First-principles data

Q: What does DFT-r2SCAN give for Pt₅NiFe₆ (No. 71)?
A: The g(EF) is 0.62 per eV per atom.

Task: estimate the DFT-r2SCAN result for Al₂GaZr₂ (No. 43).
Answer: g(EF) 0.43 per eV per atom

Q: What does DFT-r2SCAN give for Zn₅Mg₄Sc (No. 123)?
A: The g(EF) is 0.36 per eV per atom.

Task: estimate the r2SCAN+rVV10 result for MnIn2AlSe6 (C2/c).
Answer: g(EF) 0.086 per eV per atom

Q: What does DFT-r2SCAN give for Zn₅Fe₂ (No. 127)?
A: The g(EF) is 0.42 per eV per atom.